Calculated properties

r2SCAN meta-GGA gives TiWN2 (I41/amd) a cell volume V of 156.5 Å³ and a number of atoms in the cell of 16.
r2SCAN+rVV10 gives Ra3BiN (Pm-3m) a cell volume V (Z = 1) of 184.5 Å³ and a volume per atom of 36.90 Å³.
r2SCAN meta-GGA gives C₂TaV (I4₁/amd, no. 141) a cell volume V (16 atoms) of 163.8 Å³.
HSE06+D3(BJ) gives SSb₆Se₂Zn₃ (Cm, no. 8) a cell volume V of 641.9 Å³ and a number of formula units Z of 2.
DFT (PBE) gives hcp yttrium a cell volume V (2 atoms) of 65.61 Å³ and a volume per atom of 32.80 Å³.
SevenNet-l3i5 (machine-learned potential) predicts that GaLa₂Pt (Amm2, no. 38) has a cell volume V (Z = 2) of 212.8 Å³.
r2SCAN+U predicts that AsCo₃O₈ (C2/m, no. 12) has a cell volume V (Z = 2) of 247.2 Å³.
r2SCAN meta-GGA predicts that BPt₃Y (P4mm, no. 99) has a cell volume V (Z = 1) of 79.05 Å³.
HSE12+SOC gives Ag₂GeTe₃ (Cm, no. 8) a cell volume V of 378.2 Å³ and a number of formula units Z of 2.
r2SCAN+rVV10 gives Bi₂KRb₂ (C2/c, no. 15) a cell volume V of 878.8 Å³, a number of atoms in the cell of 20 and a volume per atom of 43.94 Å³.
PET-OMat-S (machine-learned potential) predicts that Mg₃O₆Rh (R3̄, no. 148) has a cell volume V (hexagonal axes) of 664.3 Å³ and a number of atoms in the cell of 60.
DFT (PBEsol) gives SnSe (tin monoselenide) (Pm3̄m, no. 221) a cell volume V of 46.70 Å³ and a number of atoms in the cell of 2.